Computed values

r2SCAN with HSE06 band edges run on Ag2BeGeS4 (I-4), S on Ge's site finished: transition level above valence band (-1/-2) = 1.90 eV, transition level below conduction band (-1/-2) = 0.75 eV